At the r2SCAN + spin-orbit coupling level, B2 Ba1 F8 [R-3m] shows a r2SCAN gap with the coupling of 9.60 eV.